Simulation summary

crystal & method & valence band offset (Mg2SiO4 relative to ScAlN2) [eV] & conduction band offset (Mg2SiO4 relative to ScAlN2) [eV] \\
\hline
Mg2SiO4(100) [Pnma]/ScAlN2(100) [Pmc21] [wurtzite (11-20)] heterostructure & r2SCAN+rVV10 with HSE06 band edges & -3.81 & -1.24 \\